Computed values

SevenNet-l3i5 (machine-learned potential) gives ordered Sn₀.₁₂₅Ge₀.₁₂₅Si₀.₇₅O₂ in No. 12 a volume of the conventional unit cell (48 atoms) of 418.8 Å³.

r²SCAN predicts that Y3Si6N11 in P4bm has a unit cell volume of 475.2 Å³ and a number of atoms in the cell of 40.

CHGNet 0.3.0 (machine-learned potential) predicts that HfZr₂GeO₈ in No. 38 has a volume of the conventional unit cell (24 atoms) of 276.3 Å³.

GGA-PBEsol gives MgHfNbN3 in Imm2 a cell volume V of 127.6 Å³, a number of atoms in the cell of 12 and a volume per atom of 10.63 Å³.

BEEF-vdW gives Ta₂TiRh₉ in No. 164 a unit cell volume (Z = 1) of 177.1 Å³.

r²SCAN predicts that SrLaMgRuO6 in Pc has a cell volume of 245.0 Å³, a number of formula units Z of 2 and a volume per atom of 12.25 Å³.

PBE+D3 gives delafossite copper aluminum oxide in No. 166 a cell volume V (hexagonal axes, Z = 3) of 119.9 Å³.

Hartree-Fock predicts that ThTeF₂ in No. 59 has a unit cell volume (8 atoms) of 164.9 Å³ and a volume per atom of 20.61 Å³.